Calculated properties

When FeGa (Pm-3m) is calculated with GAM, the magnetic moment per formula unit is 2.24 μB.

We ran r²SCAN on LiMgMn2S4 (Pc) and found that its total spin moment is 9.00 μB/formula unit.

When V3OF11 (P1) is calculated with r2SCAN+U+rVV10, the net moment per formula unit is 2.00 μB.

When Cu3TiTe4 (P-43m) is calculated with r2SCAN+rVV10, the magnetic moment is 0.00 μB/formula unit.

When K2CeCuCl8 (P-1) is calculated with r2SCAN+U+rVV10, the magnetic moment is 0.00 μB/formula unit.

When KNi2Te3 (R-3m) is calculated with r²SCAN, the magnetic moment per formula unit is 0.00 μB.

When BaZn2 (P6/mmm) is calculated with r²SCAN, the net magnetic moment is 0.00 μB per formula unit.

When Sr2TiTaO6 (Fm-3m) is calculated with r²SCAN, the net moment is 0.00 μB/formula unit.